DFT results

formula & space group & method & remark & result \\
\hline
monoclinic PtPdNi$_2$SiGe$_3$ & Pm & DFT-PBEsol & - & volume of the unit cell 114.1 Å³; number of formula units Z 1 \\
Cs2AsBr5 & I4mm, No. 107 & DFT-r2SCAN & - & cell volume (16 atoms) 644.7 Å³ \\
orthorhombic BaCdPb$_2$ & Amm2 & DFT-PBEsol & - & conventional cell volume 282.7 Å³; number of atoms in the cell 8 \\
SrCeHf2O7 & Imma, No. 74 & DFT-r2SCAN & - & conventional cell volume 604.1 Å³; number of atoms in the cell 44 \\
cubic Mn$_2$Sn & Fm$\bar{3}$m & r2SCAN+rVV10 & - & volume of the unit cell 257.6 Å³; number of formula units Z 4 \\
monoclinic Ti$_2$Cr$_2$C$_3$ & C2/m & DFT-r2SCAN & - & volume of the unit cell 147.0 Å³; number of atoms in the cell 14; volume per atom 10.50 Å³ \\
Zr5GaSb3 & P63/mcm & DFT-r2SCAN & - & unit cell volume (18 atoms) 380.3 Å³ \\
orthorhombic BaAu$_2$Si$_2$ & Fmmm & DFT-r2SCAN & - & unit cell volume (20 atoms) 425.8 Å³ \\
tetragonal Ir$_2$MnAl & I4/mmm & DFT-r2SCAN & - & cell volume 218.2 Å³; number of formula units Z 4 \\
tetragonal Ca$_5$Ag & P4/mmm & DFT-PBEsol & - & volume of the unit cell 208.5 Å³; number of atoms in the cell 6 \\
La2ScAg2 & P4/mbm & DFT-r2SCAN & - & conventional cell volume 278.1 Å³; number of formula units Z 2 \\
orthorhombic Hg$_2$CdSeS$_2$ & Cmc2$_1$ & r2SCAN+rVV10 & - & volume of the conventional unit cell 636.0 Å³; number of atoms in the cell 24; volume per atom 26.50 Å³ \\
BaAgZrSbO6 & P4/nmm & DFT-r2SCAN & - & conventional cell volume 270.6 Å³; number of formula units Z 2 \\
tetragonal Pb$_2$RuNbO$_6$ & P4/mcc & DFT-PBE & - & cell volume 261.6 Å³; number of atoms in the cell 20; volume per atom 13.08 Å³ \\
Pd8AgSe2 & Cm & DFT-r2SCAN & - & unit cell volume (22 atoms) 354.2 Å³ \\
trigonal SnSSe & P3m1 & PBE+D3(BJ) & - & cell volume (Z = 2) 144.4 Å³; volume per atom 24.07 Å³ \\
B2 TiAl & Pm$\bar{3}$m & DFT-PBEsol & - & unit-cell volume 31.48 Å³; number of formula units Z 1 \\
GeH2I2 & C2/m & rVV10 & doubtful: it relaxed to a cell whose proportions differ from the given one's by over 8% & unit cell volume 270.9 Å³; number of atoms in the cell 10 \\
cubic Rb$_3$CrH$_6$ & Fm$\bar{3}$m & DFT (LDA) & - & cell volume 629.6 Å³; number of formula units Z 4; volume per atom 15.74 Å³ \\
RbSnI3 & Pm-3m & DFT-PBE & - & unit cell volume (Z = 1) 248.0 Å³ \\
orthorhombic Hf$_3$SiO$_8$ & Immm & MACE-MPA-0 (machine-learned potential) & - & unit cell volume 275.2 Å³; number of atoms in the cell 24 \\
tetragonal Mn$_2$RhAuSb$_2$ & P$\bar{4}$m2 & DFT (LDA) & - & unit cell volume 114.0 Å³; number of atoms in the cell 6 \\
cubic ErPt$_3$ & Pm$\bar{3}$m & r2SCAN+D3 & - & cell volume 66.20 Å³; number of atoms in the cell 4 \\
orthorhombic Ca$_4$Mn$_2$O$_7$ & Cmce & PBE+U & - & cell volume V 671.8 Å³; number of atoms in the cell 52 \\
monoclinic CaAl$_3$BO$_7$ & C2 & DFT-HSE06 & - & unit cell volume (48 atoms) 547.2 Å³ \\
AsNS2F6 & C2/m & PET-OMat-S+D3(BJ) (machine-learned potential) & - & volume of the conventional unit cell (Z = 2) 317.1 Å³; volume per atom 15.86 Å³ \\
monoclinic Sb$_2$BrClF$_4$ & Pm & r2SCAN+rVV10 & - & unit-cell volume (Z = 1) 175.4 Å³; volume per atom 21.93 Å³ \\
simple cubic Si & - & PET-OMat-S (machine-learned potential) & - & volume of the conventional unit cell 16.14 Å³; number of atoms in the cell 1; volume per atom 16.14 Å³ \\
hexagonal SnSiO$_4$ & P6$_3$mc & rigid-ion Morse (force field) & - & volume of the unit cell 270.4 Å³; number of formula units Z 2 \\
triclinic NaTlRhMo$_2$O$_3$(PO$_4$)$_3$ & P$\bar{1}$ & r2SCAN+U & - & volume of the unit cell (Z = 2) 604.4 Å³ \\
monoclinic InGa$_6$N$_4$Sb$_3$ & Cm & DFT-PBEsol & - & volume of the conventional unit cell 505.6 Å³; number of formula units Z 2; volume per atom 18.06 Å³ \\
rutile MnF$_2$ & P4$_2$/mnm & DFT-r2SCAN & - & unit cell volume 78.06 Å³; number of formula units Z 2; volume per atom 13.01 Å³ \\